First-principles data

Crystal & Symmetry & Theory & Result \\
\hline
MgP$_2$Mo$_2$O$_{10}$ & P1 & DFT (PBE) & unit cell volume 190.5 Å³; number of atoms in the cell 15 \\
PdGeTe$_4$ & P2/m & rev-vdW-DF2 & unit cell volume (6 atoms) 160.2 Å³ \\
LuRhF6 & R-3 & DFT (r2SCAN) & unit cell volume (hexagonal axes, Z = 3) 342.3 Å³ \\
Pa$_2$O & I4$_1$/amd & DFT (r2SCAN) & unit cell volume (12 atoms) 221.3 Å³ \\
Ti$_3$WN$_2$ & Imma & DFT (r2SCAN) & volume of the unit cell 292.8 Å³; number of atoms in the cell 24 \\
LaCu$_9$Si$_4$ & I4/mcm & DFT (r2SCAN) & conventional cell volume 750.4 Å³; number of atoms in the cell 56 \\
PbYbF$_7$ & P2$_1$ & DFT (r2SCAN) & unit cell volume (18 atoms) 270.5 Å³; volume per atom 15.03 Å³ \\
Sc$_2$Ni$_3$ & Cmce & DFT (r2SCAN) & volume of the conventional unit cell 298.7 Å³; number of formula units Z 4 \\